Simulation summary

r²SCAN+rVV10 gives Tl2CuMnCl6 (space group Pbam) a current spin polarization P (maximized over direction) of 0.0 %, a max. AM spin splitting of 0.00 eV, a mean altermagnetic spin-splitting energy ⟨ΔE⟩ of 0.000 eV and an energy gain of the most stable altermagnetic configuration over the lowest non-altermagnetic one of -29.9 meV per magnetic atom.
r2SCAN meta-GGA gives orthorhombic F1 Fe1 H2 O2 (space group C222<sub>1</sub>) a current spin polarization P (maximized over direction) of 0.0 %, a max. AM spin splitting of 0.00 eV, a mean altermagnetic spin-splitting energy ⟨ΔE⟩ of 0.000 eV and an energy gain of the most stable altermagnetic configuration over the lowest non-altermagnetic one of -1.5 meV per magnetic atom.
r²SCAN+U+rVV10 predicts that VF3 (space group Fd-3m) has a current spin polarization P (maximized over direction) of 0.0 %, a max. AM spin splitting of 0.00 eV, a mean altermagnetic spin-splitting energy ⟨ΔE⟩ of 0.000 eV and an energy gain of the most stable altermagnetic configuration over the lowest non-altermagnetic one of -15.9 meV per magnetic atom.
r²SCAN+U predicts that tetragonal FeF<sub>3</sub> (iron trifluoride) (space group P4<sub>2</sub>/mnm) has a current spin polarization P (maximized over direction) of 0.0 %, a max. AM spin splitting of 0.00 eV, a mean altermagnetic spin-splitting energy ⟨ΔE⟩ of 0.000 eV and an energy gain of the most stable altermagnetic configuration over the lowest non-altermagnetic one of -4.2 meV per magnetic atom.